First-principles data

Task: estimate the r2SCAN+rVV10 result for Na₂ZnSiO₄ [Pc, no. 7].
Answer: compression modulus 87 GPa

Q: What does r2SCAN+rVV10 give for AuF [P21/m]?
A: The compression modulus is 52 GPa.

Task: estimate the PET-OMat-S (machine-learned potential) result for LuCo2Ni [P4/mmm].
Answer: compression modulus 125 GPa

Task: estimate the PET-OMat-S (machine-learned potential) result for SrAuAs [P6₃/mmc, no. 194].
Answer: compression modulus 56 GPa